DFT results

- orthorhombic LaGaO3 [No. 62]: AM05 isotropic shear modulus 81.1 GPa, isotropic Young's modulus 210 GPa, isotropic Poisson's ratio 0.293, elastic constant C11 249 GPa, elastic constant C12 106 GPa, elastic constant C13 113 GPa
- γ-TiAl: RPBE isotropic shear modulus 68.0 GPa, isotropic Young's modulus 169 GPa, isotropic Poisson's ratio 0.241, elastic constant C11 193 GPa, elastic constant C12 55.3 GPa, elastic constant C13 79.0 GPa; vs measured: TiAl (γ, P4/mmm): shear modulus = 70.1 GPa, Young's modulus = 175 GPa, Poisson's ratio = 0.238
- stibnite Sb2S3 [Pnma]: AM05 isotropic shear modulus 13.1 GPa, isotropic Young's modulus 32.3 GPa, isotropic Poisson's ratio 0.232, elastic constant C11 16.6 GPa, elastic constant C12 10.1 GPa, elastic constant C13 8.0 GPa
- sylvanite (AgAuTe4): rVV10 isotropic shear modulus 18.4 GPa, isotropic Young's modulus 47.0 GPa, isotropic Poisson's ratio 0.275, elastic constant C11 58.0 GPa, elastic constant C12 27.7 GPa, elastic constant C13 23.6 GPa